First-principles data

crystal  space group  theory  remark  result
Ag4Sn  C2/m  r2SCAN  -  electron-phonon coupling constant λ 0.342; electrons' mean free path at 300 K 14.38 nm
SnSi5N8  I-4  PET-OMAD-S (machine-learned potential)  without LO-TO splitting  top optical phonon 968 cm⁻¹